FeF3 (space group P63/mcm)
functional: r2SCAN+U
remark: the magnetic order is undecided
magnetic moment: 5.0 μB/formula unit

Sb2SeI (space group P-3m1)
functional: rev-vdW-DF2
magnetic moment: 0.00 μB/formula unit